Compound  Space group  Method  Result
Ba4 Cu1 Mg3  P4/mmm, No. 123  rMS-RPBEl  unit cell volume 317.4 Å³; number of formula units Z 1; volume per atom 39.67 Å³
Br5 K4 Rb1  I4/mmm, No. 139  r²SCAN+rVV10  unit cell volume 721.8 Å³; number of formula units Z 2; volume per atom 36.09 Å³
C6H9FO4  P212121  PET-MAD-S 1.6+D3(BJ) (machine-learned potential)  volume of the unit cell 690.8 Å³; number of atoms in the cell 80
Sr15CaCu32O32  C2  B3LYP  cell volume 2462 Å³; number of atoms in the cell 160
Cr2 O12 S3  R-3, No. 148  hybrid DFT (HSE06)  unit cell volume (hexagonal axes, Z = 6) 1281 Å³
Cu3 In1 Pd4  I4/mmm, No. 139  DFT (r2SCAN)  unit cell volume (16 atoms) 227.2 Å³
Ga2 Ge1 N1  P6_3/mmc, No. 194  OFR2  conventional cell volume 110.3 Å³; number of formula units Z 2; volume per atom 13.79 Å³
Ru4Pt  P63/mmc  DFT (PBEsol)  unit cell volume (10 atoms) 136.7 Å³
Cd5S2SeTe2  I-4m2  PET-OMAD-S (machine-learned potential)  unit cell volume 579.2 Å³; number of atoms in the cell 20
Cl3 Rb1 Sr1  Pnma, No. 62  r²SCAN+rVV10  cell volume V (Z = 4) 652.6 Å³
Ta1 W1  P2/m, No. 10  DFT (PBE)  unit cell volume (Z = 3) 102.5 Å³; volume per atom 17.08 Å³
Cu3 Gd2 Sn6  I4mm, No. 107  DFT (r2SCAN)  unit-cell volume (22 atoms) 497.6 Å³
Br4 P1 Ra4  C2/m, No. 12  r²SCAN+rVV10  volume of the unit cell (Z = 2) 778.9 Å³
C3 Si1 Sn6  R3m, No. 160  rev-vdW-DF2  unit-cell volume (hexagonal axes) 620.9 Å³; number of atoms in the cell 30
O6 Sb1 Sr1 Ta1  P312, No. 149  DFT (r2SCAN)  unit-cell volume (9 atoms) 130.8 Å³; volume per atom 14.53 Å³
As2 Hf1 Na2  P-3m1, No. 164  DFT (r2SCAN)  conventional cell volume (5 atoms) 113.3 Å³; volume per atom 22.65 Å³
Ca2 O10 P2 U1  C2/m, No. 12  DFT (PBEsol)  cell volume (30 atoms) 383.2 Å³
Pb4 S1 Se1 Te2  Pmm2, No. 25  PET-OMAD-S (machine-learned potential)  unit cell volume (8 atoms) 242.2 Å³; volume per atom 30.27 Å³
Cl2 O1 Re1  Immm, No. 71  r²SCAN+rVV10  volume of the unit cell (Z = 2) 148.1 Å³
F5 Sr1 Y1  C2/m, No. 12  DFT (r2SCAN)  cell volume 276.5 Å³; number of formula units Z 2
Li4AgF5  I4/mmm  DFT (PBEsol)  unit cell volume 210.8 Å³; number of atoms in the cell 20
CdAs2  I4122  r²SCAN+rVV10  unit cell volume 298.8 Å³; number of atoms in the cell 12
Se3 Si2  R-3m, No. 166  rVV10  unit cell volume (hexagonal axes) 324.1 Å³; number of formula units Z 3
Ga3AsSb2  P3m1  BLYP  volume of the unit cell 181.4 Å³; number of atoms in the cell 6